Calculated properties

compound  symmetry  system  theory  C adsorption energy (RPBE) [eV]
Ir₂ZnAl₂(011̄1) surface  P3̄m1  -  RPBE  2.92
Zr2Zn3Al  R-3m  (0001) surface  RPBE  1.63